{"compound": "a-Sr₀.₆Zr₀.₄O₁.₀₂N₀.₂₅/GaN heterojunction", "method": "r²SCAN with hybrid band edges", "remark": "a learned potential made the glass", "barrier height for holes going from the semiconductor to the insulator [eV]": -0.441}
{"compound": "a-Be₂Ta₂O₇/GaN heterojunction", "method": "r²SCAN with hybrid band edges", "remark": "a learned potential made the glass", "barrier height for holes going from the semiconductor to the insulator [eV]": 1.481}
{"compound": "AlCu–a-ZrO₂ interface", "method": "r²SCAN with HSE06 band edges", "remark": "a learned potential made the glass; doubtful", "p-type SBH [eV]": 4.212}
{"compound": "crystalline Sc₃Zr–a-Al₂O₃ interface", "method": "r²SCAN with HSE06 band edges", "remark": "a learned potential made the glass; doubtful", "p-type SBH [eV]": 5.032}
{"compound": "NbOs–a-Al₂O₃ interface", "method": "r²SCAN with HSE06 band edges", "remark": "a learned potential made the glass; doubtful", "p-type SBH [eV]": 4.049}
{"compound": "largely disordered Hf₃Ni–a-Al₂O₃ interface, interfacial oxygen 7 nm⁻²", "method": "r²SCAN with HSE06 band edges", "remark": "a learned potential made the glass; doubtful", "p-type SBH [eV]": 4.825}
{"compound": "largely disordered LuZn–a-Al₂O₃ interface, interfacial oxygen 4.5 nm⁻²", "method": "r²SCAN with HSE06 band edges", "remark": "a learned potential made the glass; doubtful", "p-type SBH [eV]": 5.034}
{"compound": "largely disordered Zr₃Ni–a-Al₂O₃ interface, interfacial oxygen 4.5 nm⁻²", "method": "r²SCAN with HSE06 band edges", "remark": "a learned potential made the glass; doubtful", "p-type SBH [eV]": 4.868}
{"compound": "a-Ga₂O₃/GaN heterojunction", "expt.": "the interface of GaN with Ga2O3: valence band offset = 1.4 eV (GaN's edge is the higher, polycrystalline Ga2O3, by oxidation, XPS Kraut method)", "method": "r²SCAN with hybrid band edges", "remark": "a learned potential made the glass", "barrier height for holes going from the semiconductor to the insulator [eV]": 1.084}
{"compound": "largely disordered HfPb–a-HfO₂ interface", "method": "r²SCAN with HSE06 band edges", "remark": "a learned potential made the glass; doubtful", "p-type SBH [eV]": 4.361}
{"compound": "crystalline ReZr–a-Al₂O₃ interface, interfacial oxygen 2 nm⁻²", "method": "r²SCAN with HSE06 band edges", "remark": "a learned potential made the glass; doubtful", "p-type SBH [eV]": 4.715}
{"compound": "crystalline IrPt–a-ZrO₂ interface", "method": "r²SCAN with HSE06 band edges", "remark": "a learned potential made the glass; doubtful", "p-type SBH [eV]": 2.863}
{"compound": "crystalline MgTa–a-HfSiO₄ interface, interfacial oxygen 2 nm⁻²", "method": "r²SCAN with HSE06 band edges", "remark": "a learned potential made the glass; doubtful", "p-type SBH [eV]": 4.96}
{"compound": "a-P₂Zr₂O₉/GaN heterojunction", "method": "r²SCAN with hybrid band edges", "remark": "a learned potential made the glass", "barrier height for holes going from the semiconductor to the insulator [eV]": 1.594}
{"compound": "crystalline AuMo–a-HfO₂ interface, interfacial oxygen 4.5 nm⁻²", "method": "r²SCAN with HSE06 band edges", "remark": "a learned potential made the glass; doubtful", "p-type SBH [eV]": 3.119}
{"compound": "HfNb on amorphous HfO2", "method": "r²SCAN with HSE06 band edges", "remark": "a learned potential made the glass; doubtful", "p-type SBH [eV]": 4.30}
{"compound": "Hf₃V–a-Al₂O₃ interface", "method": "r²SCAN with HSE06 band edges", "remark": "a learned potential made the glass; doubtful", "p-type SBH [eV]": 4.77}
{"compound": "largely disordered CdV on amorphous HfO2 with 2 O/nm² between them", "method": "r²SCAN with HSE06 band edges", "remark": "a learned potential made the glass; doubtful", "p-type SBH [eV]": 3.884}
{"compound": "ReSi on amorphous Al2O3", "method": "r²SCAN with HSE06 band edges", "remark": "a learned potential made the glass; doubtful", "p-type SBH [eV]": 4.299}
{"compound": "amorphous La0.7Al0.3O1.5 on 4H-SiC", "method": "r²SCAN with hybrid band edges", "remark": "a learned potential made the glass", "barrier height for holes going from the semiconductor to the insulator [eV]": 1.958}
{"compound": "crystalline Ta₃TiC₄–a-HfO₂ interface, interfacial oxygen 4.5 nm⁻²", "method": "r²SCAN with HSE06 band edges", "remark": "a learned potential made the glass; doubtful", "p-type SBH [eV]": 2.075}
{"compound": "La on InAlAs2(001)", "method": "r²SCAN with HSE06 band edges", "remark": "this method failed a lab check: a barrier's change between two contacts on one III–V crystal; this method failed a lab check: a barrier's change between two nitrides or other such compounds on Si or Ge", "p-type SBH [eV]": 1.35}
{"compound": "crystalline Ag–a-ZrO₂ interface", "method": "r²SCAN with HSE06 band edges", "remark": "a learned potential made the glass; doubtful", "p-type SBH [eV]": 3.674}
{"compound": "CuSi₃–a-ZrO₂ interface", "method": "r²SCAN with HSE06 band edges", "remark": "a learned potential made the glass; doubtful", "p-type SBH [eV]": 4.074}
{"compound": "Pb on amorphous HfSiO4", "method": "r²SCAN with HSE06 band edges", "remark": "a learned potential made the glass; doubtful", "p-type SBH [eV]": 4.57}